## CO2 (P42/mnm), at p = 6 GPa
MVS results
conduction-band effective mass: 0.79 mₑ

## W3MoTe6Se2 (P3m1)
HSE06 + spin-orbit coupling results
intrinsic a-axis thermopower at 300 K: -106 μV K⁻¹
intrinsic a-axis thermopower at 600 K: -72 μV K⁻¹
intrinsic a-axis thermopower at 900 K: -71 μV K⁻¹